We ran r2SCAN meta-GGA on MoPt2-type VPt<sub>2</sub> and found that its cohesive energy is 5.96 eV per atom.
When Ca<sub>4</sub>GdO(BO<sub>3</sub>)<sub>3</sub> [Cm] is calculated with r²SCAN+rVV10, the cohesive energy is 6.62 eV per atom.